Mg3Al2N4 in #15 by r²SCAN+rVV10 => unit cell volume 385.9 Å³, number of atoms in the cell 36
Ba2AsCl in #166 by r²SCAN+rVV10 => unit-cell volume (hexagonal axes, Z = 3) 430.6 Å³, volume per atom 35.88 Å³